Compound & Space group & Method & Result \\
\hline
Sc₈Ru₂Pd & Imm2 & r²SCAN & ħω_p 1.82 eV; root-mean-square Fermi velocity 1.51 ×10⁵ m/s; product of resistivity and mean free path 24.7 ×10⁻¹⁶ Ω m²; smallest principal plasma frequency 1.23 eV; ωp,max 2.58 eV; ρλ along the most favorable axis 12.5 ×10⁻¹⁶ Ω m² \\
Rb₂CdNpO₆ & Fm3̄m & r²SCAN & ħω_p 1.85 eV; root-mean-square Fermi velocity 2.23 ×10⁵ m/s; product of resistivity and mean free path 33.1 ×10⁻¹⁶ Ω m²; current spin polarisation P -97 % \\
zeta-Cu₁₀Sn₃ & P6₃/m & r²SCAN & ħω_p 5.92 eV; root-mean-square Fermi velocity 9.70 ×10⁵ m/s; product of resistivity and mean free path 14.2 ×10⁻¹⁶ Ω m²; smallest principal plasma frequency 5.62 eV; ωp,max 6.06 eV; ρλ along the most favorable axis 14.0 ×10⁻¹⁶ Ω m² \\
La2CoSe & Cmcm & r2SCAN+rVV10 & ħω_p 2.02 eV; root-mean-square Fermi velocity 3.38 ×10⁵ m/s; product of resistivity and mean free path 46.9 ×10⁻¹⁶ Ω m²; smallest principal plasma frequency 0.47 eV; ωp,max 2.60 eV; ρλ along the most favorable axis 29.6 ×10⁻¹⁶ Ω m² \\
LaRhZn₂ & Pmmn & r²SCAN & ħω_p 3.61 eV; root-mean-square Fermi velocity 4.85 ×10⁵ m/s; product of resistivity and mean free path 20.3 ×10⁻¹⁶ Ω m²; smallest principal plasma frequency 2.54 eV; ωp,max 4.60 eV; ρλ along the most favorable axis 13.5 ×10⁻¹⁶ Ω m² \\
La2Ni3Al5 & Ibam & r²SCAN & ħω_p 2.36 eV; root-mean-square Fermi velocity 3.26 ×10⁵ m/s; product of resistivity and mean free path 31.4 ×10⁻¹⁶ Ω m²; smallest principal plasma frequency 1.76 eV; ωp,max 2.97 eV; ρλ along the most favorable axis 21.1 ×10⁻¹⁶ Ω m² \\
Y3Mg3PdGe2 & P-62m & r²SCAN & ħω_p 2.36 eV; root-mean-square Fermi velocity 4.13 ×10⁵ m/s; product of resistivity and mean free path 41.2 ×10⁻¹⁶ Ω m²; smallest principal plasma frequency 1.63 eV; ωp,max 3.37 eV; ρλ along the most favorable axis 23.1 ×10⁻¹⁶ Ω m² \\
Ca₂Ag & Pnma & r²SCAN & ħω_p 3.57 eV; root-mean-square Fermi velocity 4.77 ×10⁵ m/s; product of resistivity and mean free path 19.5 ×10⁻¹⁶ Ω m²; smallest principal plasma frequency 3.50 eV; ωp,max 3.64 eV; ρλ along the most favorable axis 18.8 ×10⁻¹⁶ Ω m² \\